Crystal	Space group	Functional	Result
Li4PbPtO6	C2	r2SCAN meta-GGA	electric field gradient V$_{zz}$ at Pb 12.1 ×10²¹ V/m²; quadrupole asymmetry parameter for lead 0.30
BaAu$_2$SnGe	P4/nmm	r2SCAN meta-GGA	electric field gradient V$_{zz}$ at Ba 0.81 ×10²¹ V/m²; quadrupole asymmetry parameter for barium 0.00; magnitude of C$_Q$(Ba) 4.64 MHz; highest pure quadrupole resonance frequency of barium 2.32 MHz; electric field gradient V$_{zz}$ at Sn 4.56 ×10²¹ V/m²; quadrupole asymmetry parameter for tin 0.00
Sr$_6$Fe(CN$_2$)$_2$N$_3$	P2$_1$2$_1$2	r2SCAN meta-GGA	electric field gradient V$_{zz}$ at Fe -15.9 ×10²¹ V/m²; quadrupole asymmetry parameter for iron 0.10; electric field gradient V$_{zz}$ at C -3.81 ×10²¹ V/m²; quadrupole asymmetry parameter for carbon 0.05
ScZrTi	Cmcm	r2SCAN meta-GGA	electric field gradient V$_{zz}$ at Sc 2.87 ×10²¹ V/m²; quadrupole asymmetry parameter for scandium 0.64; magnitude of C$_Q$(Sc) 15.3 MHz; highest pure quadrupole resonance frequency of scandium 3.13 MHz; electric field gradient V$_{zz}$ at Zr 2.17 ×10²¹ V/m²; quadrupole asymmetry parameter for zirconium 0.94